DFT results

self-consistent phonons (a learned potential corrected by r²SCAN, on DFT's structure as the potential relaxed it when warm) predicts that intermetallic Sc₂GaAl₅ [P4/mmm] (temperature: 77) has a vibrational entropy at 77 K by SCPH in a potential corrected to r2SCAN of 23.2 J/(mol K) and a minimum T with no imaginary phonon modes (SCPH + r²SCAN-corrected MLIP) of 0.0 K.